Compound  Space group  Case  Method  Remark  Result
KPbBi intermetallic  P6_3mc, hexagonal  (10-10)-oriented surface, 4.0 Å slab  MVS  -  surface ionisation energy 4.4 eV
Co5Ni6Pt intermetallic  Cmmm, orthorhombic  -  DFT (r2SCAN)  metallic, and in good metals electrons carry most of the heat  B/G 2.44; longitudinal speed of sound 5.72 km/s; shear-wave speed cs 2.95 km/s; mean acoustic wave velocity 3.30 km/s; T_Debye 441 K; amorphous limit of the lattice thermal conductivity 1.3 W/m-K
sodium silver fluoride (NaAgF3)  P2_1/c, monoclinic  -  DFT (r2SCAN)  -  antiferromagnetic transition temperature 37 K; T_MFA 297 K; Curie–Weiss temperature -328 K
lithium gallium rhodium oxide (LiGaRh4O8)  F-43m, cubic  -  hybrid DFT (HSE06)  -  calculated band gap 2.7 eV